Simulation summary

We ran PBEsol on Tl2Eu (P63/mmc, #194) and found that its 300 K current-weighted mean free path of conduction electrons is 11 nm and its abs((j_↑ − j_↓)/(j_↑ + j_↓)) is 0.0 %.